Crystal & Space group & Method & Result \\
\hline
low cristobalite (silica) & - & r2SCAN & temperature coefficient of the conduction band edge at 300 K (fixed lattice) -0.39 meV/K; zero-point renormalization of the conduction band minimum at fixed lattice parameters -250 meV; conduction band edge shift at 300 K (fixed lattice) -321 meV \\
ordered PtSe0.25S0.75 & P-4m2 & r2SCAN & temperature coefficient of the valence band edge at 300 K (fixed lattice) 0.04 meV/K; zero-point renormalization of the valence band maximum at fixed lattice parameters 8 meV; valence band edge shift at 300 K (fixed lattice) 17 meV \\
SrCaSb & I4/mmm & r2SCAN & temperature coefficient of the conduction band edge at 300 K (fixed lattice) -0.05 meV/K; zero-point renormalization of the conduction band minimum at fixed lattice parameters -14 meV; conduction band edge shift at 300 K (fixed lattice) -25 meV \\
ordered Ga0.2Al0.8Sb & Imm2 & r2SCAN & temperature coefficient of the valence band edge at 300 K (fixed lattice) 0.17 meV/K; zero-point renormalization of the valence band maximum at fixed lattice parameters 22 meV; valence band edge shift at 300 K (fixed lattice) 59 meV \\